Computed values

| compound | symmetry | system | theory | remark | result | lab value |
|---|---|---|---|---|---|---|
| hexagonal Co$_{6}$Si$_{4}$Zr | P-6m2, No. 187 | - | r²SCAN | metallic, and in good metals electrons carry most of the heat | B/G 1.79; longitudinal sound velocity 7.16 km s⁻¹; transverse acoustic velocity 4.05 km s⁻¹; average elastic wave velocity v$_{m}$ 4.51 km s⁻¹; θ$_{D}$ 590 K; minimum phonon thermal conductivity 1.6 W/m·K | - |
| trigonal GaH$_{2}$N | P3m1, No. 156 | - | r2SCAN+rVV10 | - | formation energy relative to the convex hull 0.0 meV/atom; cohesive energy of the solid 3.49 eV per atom; mass density 3.50 g/cm³ | - |
| dissakisite-(La) (Al$_{2}$CaHLaMgO$_{13}$Si$_{3}$) | - | - | r²SCAN | - | modulus of rigidity 80.5 GPa; modulus of elasticity 201 GPa; Poisson ratio 0.25; mass density 3.93 g/cm³; hydrostatic bulk modulus 132 GPa; universal anisotropy index (5G_V/G$_{R}$ + K$_{V}$/K$_{R}$ − 6) 0.26 | - |
| cubic LaO$_{6}$PaRa$_{2}$ | Fm-3m, No. 225 | - | r²SCAN | - | mean Bader charge on radium atoms 1.63 e; mean Bader charge on lanthanum atoms 2.10 e; mean Bader charge on protactinium atoms 2.89 e; mean Bader charge on oxygen atoms -1.37 e | - |
| triclinic C$_{11}$H$_{8}$Cl$_{4}$N$_{3}$ORe | P-1, No. 2 | - | HSE06 | - | computed VBM–CBM gap 1.98 eV | - |
| calcium metaborate-I | - | - | r2SCANh | - | total (electronic + ionic) dielectric constant 7.1 | - |
| trigonal CN$_{2}$O$_{2}$Yb$_{2}$(0001) slab | P-3m1, No. 164 | outermost layer O, subsurface Yb | r²SCAN | - | E$_{surf}$ 1.04 J m⁻² | - |
| tetragonal strontium chromate (SrCrO$_{4}$) | I4$_{1}$/a, No. 88 | O vacancy (V$_{O}$), optimal growth conditions for forming the defect | r2SCAN with HSE06 band edges | further charges may be stable | formation energy (charge +2, Fermi level at VBM) -3.76 eV; formation energy (charge +1, Fermi level at VBM) -1.55 eV | - |
| CdCl2-type CdBr2 | R-3m | - | r2SCAN and r2SCAN+rVV10 | - | electronic contribution to the dielectric constant 3.83; vibrational part of the static dielectric constant 3.57; index of refraction (n) 1.96; linear birefringence 0.158; below-bandgap Fresnel reflectance 0.105; α$_{e}$ 10.0 Å³ per formula unit | refractive index 1.866 (at 589 nm, least principal value) |
| monoclinic As$_{2}$S$_{2}$Se | P2$_{1}$/c, No. 14 | Se vacancy (V$_{Se}$), optimal growth conditions for forming the defect | r2SCAN+rVV10 with HSE06 band edges | further charges may be stable | formation energy (charge +2, Fermi level at VBM) 0.10 eV; formation energy (charge +1, Fermi level at VBM) 0.84 eV; formation energy (charge 0, Fermi level at VBM) 1.51 eV; formation energy (charge -1, Fermi level at VBM) 2.84 eV; formation energy (charge -2, Fermi level at VBM) 5.08 eV | - |
| orthorhombic Co$_{2}$SiY$_{5}$ | Fmmm, No. 69 | substitutional Hf impurity at the Y site (Hf$_{Y}$) (5-fold site), 1 in every 20 substituted | r²SCAN | - | density of electronic states g(E) within roughly 0.4 eV on either side of the Fermi level 0.896 states/eV per atom | - |
| orthorhombic barium indate | - | - | r²SCAN | - | directionally averaged linear thermal expansion coefficient α$_{L}$ at 100 K 5.6 ×10⁻⁶ K⁻¹; directionally averaged linear thermal expansion coefficient α$_{L}$ at 200 K 8.5 ×10⁻⁶ K⁻¹; directionally averaged linear thermal expansion coefficient α$_{L}$ at 300 K 9.8 ×10⁻⁶ K⁻¹; directionally averaged linear thermal expansion coefficient α$_{L}$ at 400 K 10.4 ×10⁻⁶ K⁻¹; directionally averaged linear thermal expansion coefficient α$_{L}$ at 500 K 10.8 ×10⁻⁶ K⁻¹; directionally averaged linear thermal expansion coefficient α$_{L}$ at 700 K 11.1 ×10⁻⁶ K⁻¹ | - |